Computed values

* ZrRuGa (space group P-62m, #189): r²SCAN Zr 4d projected DOS at the Fermi level (states/eV per Zr atom) 0.84, Ru 4d projected DOS at the Fermi level (states/eV per Ru atom) 0.58, Ga 4s projected DOS at the Fermi level (states/eV per Ga atom) 0.035, Ga 4p projected DOS at the Fermi level (states/eV per Ga atom) 0.55
* Ba8PdAu2In (space group P2/m, #10): r²SCAN mean atoms-in-molecules (AIM) basin volume for Ba 45.5 Å³, mean atoms-in-molecules (AIM) basin volume for Pd 48.6 Å³, mean atoms-in-molecules (AIM) basin volume for Au 57.5 Å³, mean atoms-in-molecules (AIM) basin volume for In 79.3 Å³